DFT results

Crystal  Symmetry  Theory  Result
Mg3ZnO4  Pm-3m  DFT-LDA  unit-cell volume (8 atoms) 72.82 Å³
CuI  P3m1  PBE+D3(BJ)  unit-cell volume 305.7 Å³; number of formula units Z 6; volume per atom 25.47 Å³